Computed values

Calculations on electrons in Ge3N4 (P31c) with r2SCAN+SOC yield a Seebeck coefficient S at T = 900 K and doping concentration 1e+18 cm⁻³ of -466 uV/K, a Seebeck coefficient S at T = 900 K and doping concentration 1e+19 cm⁻³ of -272 uV/K and a Seebeck coefficient S at T = 900 K and doping concentration 1e+20 cm⁻³ of -107 uV/K.
Calculations on hole transport in GaBaSbO$_{5}$ (C2/c) with HSE06+SOC yield a Seebeck coefficient S at T = 900 K and doping concentration 1e+18 cm⁻³ of 812 uV/K, a Seebeck coefficient S at T = 900 K and doping concentration 1e+19 cm⁻³ of 614 uV/K, a Seebeck coefficient S at T = 900 K and doping concentration 1e+20 cm⁻³ of 416 uV/K and a Seebeck coefficient S at T = 900 K and doping concentration 1e+21 cm⁻³ of 218 uV/K.
With HSE06+SOC, we obtain for conduction electrons in Cu$_{3}$AsO$_{4}$ (P$\bar{4}$3m) a Seebeck coefficient S at T = 900 K and doping concentration 1e+18 cm⁻³ of -180 uV/K, a Seebeck coefficient S at T = 900 K and doping concentration 1e+19 cm⁻³ of -186 uV/K and a Seebeck coefficient S at T = 900 K and doping concentration 1e+20 cm⁻³ of -132 uV/K.
With r2SCAN+SOC, we obtain for conduction electrons in In$_{2}$S (P31m) (remark: The undoped crystal's own electrons and holes change the coefficient by 10 μV/K or more up to 10²⁰ per cm³ at 300 K, up to 10²⁰ at 600 K and up to 10²¹ at 900 K, and the second set's often at heavier doping and lower temperature too. Those values, of which some even have their sign reversed, hang on the overlap, and on giving electrons and holes the same relaxation time. r2SCAN can close a real gap. HSE06 gives these bands no gap) a Seebeck coefficient S at T = 900 K and doping concentration 1e+18 cm⁻³ of 44 uV/K, a Seebeck coefficient S at T = 900 K and doping concentration 1e+19 cm⁻³ of 43 uV/K, a Seebeck coefficient S at T = 900 K and doping concentration 1e+20 cm⁻³ of 30 uV/K and a Seebeck coefficient S at T = 900 K and doping concentration 1e+21 cm⁻³ of -77 uV/K.
Calculations on conduction electrons in ordered CdTe$_{0.8}$Se$_{0.2}$ (P3m1) with HSE06+SOC yield a Seebeck coefficient S at T = 900 K and doping concentration 1e+18 cm⁻³ of -368 uV/K, a Seebeck coefficient S at T = 900 K and doping concentration 1e+19 cm⁻³ of -181 uV/K and a Seebeck coefficient S at T = 900 K and doping concentration 1e+20 cm⁻³ of -57 uV/K.
Calculations on conduction electrons in SnHfO$_{4}$ (I4$_{1}$md) with r2SCAN+SOC yield a Seebeck coefficient S at T = 900 K and doping concentration 1e+18 cm⁻³ of -504 uV/K, a Seebeck coefficient S at T = 900 K and doping concentration 1e+19 cm⁻³ of -308 uV/K and a Seebeck coefficient S at T = 900 K and doping concentration 1e+20 cm⁻³ of -133 uV/K.
With r2SCAN+SOC, we obtain for hole transport in PdK$_{2}$Se$_{2}$ (Immm) (remark: The undoped crystal's own electrons and holes change the coefficient by 10 μV/K or more up to 10¹⁹ per cm³ at 900 K, and the second set's often at heavier doping and lower temperature too. Those values, of which some even have their sign reversed, hang on the gap, and on giving electrons and holes the same relaxation time. r2SCAN usually makes a gap too narrow. HSE06 gives these bands a gap of 1.62 eV) a Seebeck coefficient S at T = 900 K and doping concentration 1e+18 cm⁻³ of -99 uV/K, a Seebeck coefficient S at T = 900 K and doping concentration 1e+19 cm⁻³ of 581 uV/K, a Seebeck coefficient S at T = 900 K and doping concentration 1e+20 cm⁻³ of 437 uV/K and a Seebeck coefficient S at T = 900 K and doping concentration 1e+21 cm⁻³ of 240 uV/K.
With r2SCAN+SOC, we obtain for hole transport in Bi$_{4}$Pd$_{4}$Zr$_{3}$ (I$\bar{4}$2m) (remark: The undoped crystal's own electrons and holes change the coefficient by 10 μV/K or more up to 10¹⁹ per cm³ at 600 K and up to 10²⁰ at 900 K, and the second set's often at heavier doping and lower temperature too. Those values, of which some even have their sign reversed, hang on the gap, and on giving electrons and holes the same relaxation time. HSE06 gives these bands a gap of 0.54 eV) a Seebeck coefficient S at T = 900 K and doping concentration 1e+18 cm⁻³ of -88 uV/K, a Seebeck coefficient S at T = 900 K and doping concentration 1e+19 cm⁻³ of 87 uV/K, a Seebeck coefficient S at T = 900 K and doping concentration 1e+20 cm⁻³ of 303 uV/K and a Seebeck coefficient S at T = 900 K and doping concentration 1e+21 cm⁻³ of 138 uV/K.